First-principles data

MgCuSe2 (Cm); rev-vdW-DF2; near-Fermi-level density of states (DOS, window half-width ≈ 0.2 eV) 0.617 states/eV per atom